CrMnP2 (Pmc2_1, #26) by r²SCAN => plasma energy 2.80 eV, Fermi velocity v_F (rms) 3.04 ×10⁵ m/s, ρ_0 × λ 19.7 ×10⁻¹⁶ Ω m², lowest Drude plasma frequency 2.38 eV, Drude plasma energy (maximum over directions) 3.29 eV, resistivity × MFP along the best axis 15.3 ×10⁻¹⁶ Ω m²
MgGa2I8 (C2/m, #12) by r²SCAN+rVV10 => VB1–VB2 splitting 0.00 eV
Sr3Zn4Ga2 (C2/m, #12) by r²SCAN (remark: metallic, and in good metals electrons carry most of the heat) => B/G ratio 1.82, longitudinal wave speed c_L 3.74 km/s, S-wave velocity V_S 2.11 km/s, average elastic wave velocity v_m 2.34 km/s, θ_D 239 K, glass limit of κ_lat 0.52 W m⁻¹ K⁻¹
Zr4AlC2Se (P-6m2, #187) by r²SCAN => ρλ product along the least favorable axis 66.4 ×10⁻¹⁶ Ω m²
Ca3TeSe2 (P-3m1) by r²SCAN and r²SCAN+rVV10 => electronic contribution to the dielectric constant 5.45, ε_0 − ε_∞ 5.63, refr. index 2.33, double refraction 0.013, normal-incidence reflectance below the band gap 0.160, optical polarizability 23.7 Å³ per formula unit
sodium iodide (NaI) (P6_3/mmc, #194) by r²SCAN => electronic contribution to the dielectric constant 2.66, lowest optical phonon frequency ω_opt(Γ) 41 1/cm, ω_max(Γ) with LO–TO splitting 176 1/cm, average frequency of the IR-active modes 121 1/cm [measured: NaI (NaCl structure, Fm-3m): electronic permittivity 2.91 (square of refractive index)]
TlSO2Br (Pmmn, #59) by r²SCAN+rVV10 => electron occupation of the 4p subshell per bromine atom 5.4, centre of gravity of the occupied Br 4p states with respect to the top of the valence band -1.56 eV, electron occupation of the 2p subshell per oxygen atom 4.7, centre of gravity of the occupied O 2p states with respect to the top of the valence band -4.34 eV
Rb2ReBr6 (Fm-3m, #225), (111) surface plane, thickness t = 12.1 Å by HISS (remark: not the ground state) => theoretical E_gap 3.69 eV
PbHgS2 (C2/m, #12) by MACE-MPA-0 (machine-learned potential) => formation enthalpy -0.24 eV/atom
CuTa2O6 (P-1) by r²SCAN+U => avg. spin mag. moment per Cu (own + induced) 1 μB
Ba2Zn2SiSn (P-6m2, #187) by vdW-DF => lowest Γ-point phonon frequency excluding acoustic modes (imaginary reported as negative) 53.87 1/cm
La2AgAl7 (P4mm, #99) by r²SCAN => imaginary part of the dielectric constant due to interband transitions at 0.5 eV 103, imaginary part of the dielectric constant due to interband transitions at 0.75 eV 51, imaginary part of the dielectric constant due to interband transitions at 1 eV 52, imaginary part of the dielectric constant due to interband transitions at 1.25 eV 41, imaginary part of the dielectric constant due to interband transitions at 1.5 eV 32, imaginary part of the dielectric constant due to interband transitions at 2 eV 28
SrAl2As2 (P63/mmc), neutral Al vacancy, Al-rich by r²SCAN => defect formation energy (no ionic relaxation) 2.81 eV
Ag25Bi3O18 (P-3, #147), gap: own, wavelength: 248, period: 100, width: 30, height: 150 by Meep, on r²SCAN+rVV10 => wire-grid polarizer extinction ratio at 248 nm 24.4 dB, wire-grid polarizer transmittance at 248 nm 44 %
Mg6AuZn (I4/mmm, #139) by r²SCAN => electron occupation of the 5d subshell per gold atom 9.8, mean energy of the filled gold 5d states measured from the Fermi level -5.33 eV, electron occupation of the 3d subshell per zinc atom 10, mean energy of the filled zinc 3d states measured from the Fermi level -7.79 eV
CrMnRhSi (F-43m, #216) by r²SCAN => imaginary part of the dielectric constant due to interband transitions at 3 eV 18, imaginary part of the dielectric constant due to interband transitions at 5 eV 10
TiNi2 (Cmcm, #63), +2% uniaxial deformation along [010], cell otherwise fixed by HSE => theoretical E_gap 0.00 eV
GaAl4P4Sb (C2, #5) by v2-sregTM => direction-averaged hole mass m_h (harmonic mean) 0.374 m_e
Ge4As2Te7 (0001) on top of SbI3 (0001) by r²SCAN+rVV10 with HSE06 band edges => valence-band edge of Ge4As2Te7 above that of SbI3 1.66 eV, conduction-band edge of Ge4As2Te7 above that of SbI3 -0.361 eV
silver copper sulfide (AgCuS) (Pnma, #62) by r²SCAN + spin-orbit coupling (remark: The undoped crystal's own electrons and holes change the coefficient by 10 μV/K or more up to 10¹⁸ per cm³ at 600 K and up to 10¹⁹ at 900 K, and the second set's often at heavier doping and lower temperature too. Those values, of which some even have their sign reversed, hang on the gap, and on giving electrons and holes the same relaxation time. r2SCAN usually makes a gap too narrow) => intrinsic Seebeck coefficient at 300 K with DOS scattering 395 μV/K, intrinsic Seebeck coefficient at 600 K with DOS scattering 60 μV/K
PdPt4Zn2 (R-3m, #166) by r²SCAN => reflectance (λ = 450 nm) 58 %, reflectance (λ = 550 nm) 63 %, reflectance (λ = 633 nm) 68 %, reflectance (λ = 650 nm) 69 %
CoPt (P4/nmm) by r²SCAN => average Bader volume per Co atom 10.3 Å³, average Bader volume per Pt atom 16.1 Å³
Bi2Si2O7 (C2/m, #12), N_O center, crystallographic position 8j, x/a = 0.25, y/b = 0.15, z/c = 0.25 by r²SCAN with HSE06 band edges (remark: further charges may be stable) => 0–0 transition energy for electron capture starting from charge state 0 2.49 eV, lattice relaxation energy for electron capture by the 0 charge state 1.11 eV, mean energy of the phonons coupled to electron capture by a center of charge 0 55 meV, classical CC-diagram barrier to nonradiative electron trapping by a defect of charge 0 0.43 eV, emission peak energy for radiative electron capture in charge state 0 1.38 eV, PL band width W(300 K) for electron capture by the 0 state 0.66 eV
phosphorus (P) (P-1, #2) by HSE06+D3 => theoretical min. direct gap 3.33 eV, density 2.24 g/cm³, E_compound − E_competing phases 261 meV/atom [measured: band gap 1.9 eV (fibrous red phosphorus), density 1.88 g/cm³ (white, β)]
Hf4ZrCu (P4/mmm, #123), Ti_Zr center, 1 out of 4 by AM05 => density of electronic states g(E) within roughly 0.4 eV on either side of the Fermi level 1.088 states/eV per atom
Y2(CN2)3 (R-3c) by HSE => theoretical min. direct gap 5.32 eV
K4ZnBi2 (R-3m, #166), temperature: 600, bands: hse06, carriers: holes, doping: 19 by perturbation theory (r²SCAN) => electronic dielectric constant supplied to AMSET 5.4
CuIn5S8 (C2), at 600 K by r²SCAN => 50% quantile of the κ_L-weighted phonon frequency distribution 32 1/cm, 90% quantile of the κ_L-weighted phonon frequency distribution 61 1/cm
NaOH·H2O (P2_1/c, #14) by r²SCAN => modulus of rigidity 10 GPa, Young's modulus 27 GPa
BaZn2AlSn (I4mm, #107), (100) surface plane, thickness t = 6.9 Å by r²SCAN+D3(BJ)+SOC => surface energy σ 0.95 J/m2
L12 Pd3Sn (Pm-3m, #221) by BEEF-vdW => formation enthalpy -0.49 eV/atom
SrEuCu2Se2F2 (P4mm) by r²SCAN shifted to the HSE06 gap => theoretical absorption edge offset above E_g 0.48 eV, lowest photon energy with direct absorption coefficient α_dir ≥ 10 μm⁻¹ 3.16 eV, absorption coefficient at 589 nm from direct transitions 0.00 per μm, ideal solar conversion efficiency of a 0.5 micron thick PV cell without phonon-assisted absorption 11.6 %